Calculations on CsRbK2Cl4 (cesium rubidium potassium chloride) in P2/m with rSCAN yield a unit cell volume of 279.8 Å³ and a number of formula units Z of 1.
Calculations on Cs4Au2BiSb (cesium gold bismuth antimonide) in Amm2 with DFT (PBEsol) yield a cell volume of 660.3 Å³ and a number of atoms in the cell of 16.
Calculations on Al2Cu2SeTe3 in C2 with r2SCAN meta-GGA yield a cell volume V of 413.9 Å³, a number of atoms in the cell of 16 and a volume per atom of 25.87 Å³.
With r2SCAN meta-GGA, we obtain for orthorhombic PtSi in Pnma a unit cell volume of 120.6 Å³, a number of atoms in the cell of 8 and a volume per atom of 15.08 Å³.
With DFT (PBEsol), we obtain for Na2TaOsO6 (sodium tantalum osmium oxide) in R-3 a unit cell volume (hexagonal axes, Z = 3) of 347.2 Å³.
With DFT (PBE), we obtain for HfSnS4 (hafnium tin sulfide) in P-4m2 a unit cell volume (Z = 1) of 131.2 Å³ and a volume per atom of 21.87 Å³.
Calculations on ZrGe2 (zirconium digermanide) in Fddd with optB86b-vdW yield a volume of the unit cell (24 atoms) of 431.8 Å³.
With PET-MAD-S 1.6 (machine-learned potential), we obtain for BaSrMg2 intermetallic in Cm a unit-cell volume (8 atoms) of 315.7 Å³.